Computed values

Cu2GeTe3 [P31m]
functional: PET-OMat-S (machine-learned potential)
lowest optical phonon at the zone centre (negative if imaginary): 31.27 cm⁻¹

ordered SiSe0.5S1.5 [#8], H interstitial defect (H_i)
functional: DFT-HSE06
transition level above valence band (+1/-1): 2.06 eV
transition level below conduction band (+1/-1): 1.43 eV

TiRbBr3 [#194], -1.6% biaxial strain in the (11-20) plane
functional: DFT-r2SCAN
calculated band gap: 0.0 eV

Th2SbP [R-3m]
functional: DFT-r2SCAN
bulk modulus: 97 GPa

GdO2 [#12], at 300 K
functional: DFT-r2SCAN
cubic forces at classical thermal displacements percent of harmonic: 18
four phonon percent of heat carrying phonons scattering: 6
tunnelling percent of conductivity: 1

rhombohedral YOF (0001) on top of tetragonal Bi2O2Se (101)
functional: r2SCAN+rVV10 with HSE06 band edges
valence offset (film less substrate): -2.88 eV
conduction offset (film less substrate): 2.83 eV

SnGd4Se3 [#139]
functional: r2SCAN+rVV10
nearest neighbours (Gd–Se): 2.92 Å
nearest neighbours (Gd–Sn): 2.96 Å

InPt2PdBa8 [#10]
functional: DFT-r2SCAN
unscreened plasma energy of free electrons: 1.72 eV
least unscreened plasma energy over polarisations: 1.50 eV
lowest plasmon: 5.97 eV
plasmonic quality −ε1/ε2 at 633 nm: 0.69
sunlight absorbed by an opaque piece: 49 %
daylight through a 10 nm film: 54 %